DFT results

According to r2SCAN+rVV10, tetragonal As2 Rb1 Rh2 (I4/mmm, #139) has a cell volume V (Z = 2) of 220.9 Å³.

According to DFT (r2SCAN), trigonal Al1 Be1 N1 O1 (P-3m1, #164) has a cell volume V of 61.68 Å³ and a number of formula units Z of 2.

According to DFT (r2SCAN), tetragonal Pd2 W3 (I4/mmm, #139) has a cell volume V (10 atoms) of 152.9 Å³.

According to DFT-PBEsol, cubic F4 In1 Ti1 (P-43m, #215) has a cell volume V of 131.9 Å³ and a number of atoms in the cell of 6.